Computed values

Within G₀W₀@r2SCAN, trigonal Bi$_{5}$Te$_{4}$ (P-3m1, No. 164) (start: r²SCAN) is found to have a lifetime of electrons at 2 eV by G0W0 of 6.8 fs, an inelastic mean free path of electrons at 2 eV by G0W0 of 4.7 nm, a lifetime of holes at 2 eV by G0W0 of 13.7 fs, an inelastic mean free path of holes at 2 eV by G0W0 of 8.7 nm and an inelastic mean free path of electrons at 5 eV by G0W0 of 2.3 nm.

tetragonal Al$_{4}$Sr (I4/mmm, No. 139) was studied in G₀W₀@r2SCAN, where its lifetime of electrons at 2 eV by G0W0 equals 10.4 fs, its inelastic mean free path of electrons at 2 eV by G0W0 equals 8.0 nm, its inelastic mean free path of electrons at 5 eV by G0W0 equals 1.6 nm, its lifetime of holes at 2 eV by G0W0 equals 11.4 fs and its inelastic mean free path of holes at 2 eV by G0W0 equals 7.4 nm.

tetragonal Lu$_{3}$Se$_{4}$ (I4/mmm, No. 139) (start: r²SCAN) was studied in G₀W₀@r2SCAN, where its lifetime of electrons at 2 eV by G0W0 equals 4.6 fs, its inelastic mean free path of electrons at 2 eV by G0W0 equals 2.8 nm and its inelastic mean free path of electrons at 5 eV by G0W0 equals 0.8 nm.

Within G₀W₀@r2SCAN, TiMo2C2 (C2/c) is found to have a lifetime of electrons at 2 eV by G0W0 of 7.1 fs, an inelastic mean free path of electrons at 2 eV by G0W0 of 1.7 nm, an inelastic mean free path of electrons at 5 eV by G0W0 of 0.5 nm, a lifetime of holes at 2 eV by G0W0 of 6.8 fs and an inelastic mean free path of holes at 2 eV by G0W0 of 2.2 nm.

Within G₀W₀@r2SCAN, hexagonal HfTe (P-6m2, No. 187) is found to have a lifetime of electrons at 2 eV by G0W0 of 11.9 fs, an inelastic mean free path of electrons at 2 eV by G0W0 of 6.3 nm, an inelastic mean free path of electrons at 5 eV by G0W0 of 1.0 nm, a lifetime of holes at 2 eV by G0W0 of 11.4 fs and an inelastic mean free path of holes at 2 eV by G0W0 of 4.5 nm.

LuRu2P2 (I4/mmm, no. 139) was studied in G₀W₀@r2SCAN, where its lifetime of electrons at 2 eV by G0W0 equals 9.8 fs, its inelastic mean free path of electrons at 2 eV by G0W0 equals 4.6 nm, its inelastic mean free path of electrons at 5 eV by G0W0 equals 1.2 nm, its lifetime of holes at 2 eV by G0W0 equals 8.3 fs and its inelastic mean free path of holes at 2 eV by G0W0 equals 2.7 nm.

tetragonal Ag$_{3}$GeS$_{4}$ (I-42m, No. 121) was studied in G₀W₀@r2SCAN, where its lifetime of electrons at 2 eV by G0W0 equals 10.8 fs, its inelastic mean free path of electrons at 2 eV by G0W0 equals 3.6 nm, its inelastic mean free path of electrons at 5 eV by G0W0 equals 0.8 nm, its lifetime of holes at 2 eV by G0W0 equals 1.1 fs and its inelastic mean free path of holes at 2 eV by G0W0 equals 0.3 nm.